Compound; Symmetry; Functional; Result
monoclinic SnSi4Ge11; No. 6; SevenNet-l3i5 (machine-learned potential); "cell volume 377.7 Å³; number of formula units Z 1"
trigonal WMoS4; No. 164; rev-vdW-DF2; "cell volume 215.1 Å³; number of formula units Z 2"
triclinic YO2; No. 2; r2SCAN; cell volume (Z = 3) 120.8 Å³
orthorhombic SrSF; No. 64; r2SCAN; cell volume (24 atoms) 481.9 Å³
uvarovite (Ca3Cr2Si3O12); -; r2SCAN+U; cell volume (160 atoms) 1731 Å³
orthorhombic Ag2HgGeO4; No. 42; MACE-MPA-0 (machine-learned potential); "cell volume 515.8 Å³; number of atoms in the cell 32; volume per atom 16.12 Å³"
trigonal HfSn2S6; No. 162; LDA; "cell volume 194.6 Å³; number of formula units Z 1"
tetragonal LaPdGeN; No. 129; PBEsol; "cell volume (Z = 2) 136.9 Å³; volume per atom 17.11 Å³"
cubic Sc5CuSe8; No. 216; PBEsol; "cell volume 1322 Å³; number of formula units Z 4"
trigonal ZrPt2S2Se4; No. 156; vdW-DF; cell volume (9 atoms) 222.3 Å³
La3AcO4Cl4; Pmm2; HSE06; "cell volume (Z = 1) 240.8 Å³; volume per atom 20.07 Å³"
monoclinic NaNp2F7; No. 12; r2SCAN; "cell volume 319.2 Å³; number of formula units Z 2"
MoO3; P-421m; PBEsol; "cell volume 224.2 Å³; number of formula units Z 4"
hexagonal HfMoN2; No. 187; LDA; "cell volume (Z = 1) 41.59 Å³; volume per atom 10.40 Å³"
Fe3Ir2PdNi6; Pmm2; PBEsol; "cell volume 140.3 Å³; number of atoms in the cell 12"
tetragonal Ti2TaNbRu8Al4; No. 139; PBE; "cell volume 461.9 Å³; number of formula units Z 2; volume per atom 14.43 Å³"
monoclinic Co6Fe3Ge3O16; No. 8; r2SCAN+U; "cell volume 588.6 Å³; number of formula units Z 2"
tetragonal LiAgBa2Te2F2; No. 115; PET-MAD-S 1.6 (machine-learned potential); cell volume (Z = 1) 199.5 Å³
MoAlO4; Cmmm; PBEsol; "cell volume (12 atoms) 118.2 Å³; volume per atom 9.848 Å³"
cubic NbAs; No. 225; PBE; "cell volume 147.7 Å³; number of atoms in the cell 8"
orthorhombic Pb3GeHg2Te6; No. 65; PBEsol; "cell volume 718.4 Å³; number of formula units Z 2"
tetragonal Ag2BeSnTe4; No. 121; r2SCAN+rVV10; "cell volume 477.0 Å³; number of atoms in the cell 16; volume per atom 29.81 Å³"
Ho6CoSb2; P-62m; r2SCAN; "cell volume 236.3 Å³; number of atoms in the cell 9; volume per atom 26.26 Å³"
orthorhombic CsLaCdTe3; No. 63; r2SCAN; "cell volume 984.0 Å³; number of formula units Z 4"